| compound | space group | theory | remark | fractional change in magnetic moment per fractional change in volume | modulus of hydrostatic compression [GPa] |
|---|---|---|---|---|---|
| monoclinic Ba2Pr2Co4O11 | #10 | r²SCAN+U | 4f moments left out | 0.21 | 142 |
| tetragonal CaLa3Zn4 | #123 | r²SCAN | - | 1.47 | 46.0 |
| KMoP2O7 | P21/c | r²SCAN+U | - | 0.02 | 50.6 |
| monoclinic Y5Si4 | #14 | r²SCAN | - | -0.67 | 74.2 |